DFT results

[DD-RSH-CAM with spin-orbit coupling] cubic lutetium pyrogermanate: offset of the lowest direct gap above the band gap calculated with DD-RSH-CAM = 0.09 eV
[DD-RSH-CAM with spin-orbit coupling] Ga4ZnSe5 (P-3m1): offset of the lowest direct gap above the band gap calculated with DD-RSH-CAM = 0.00 eV
[DD-RSH-CAM with spin-orbit coupling] Cs2UO14N4 (P2_1/c): offset of the lowest direct gap above the band gap calculated with DD-RSH-CAM = 0.00 eV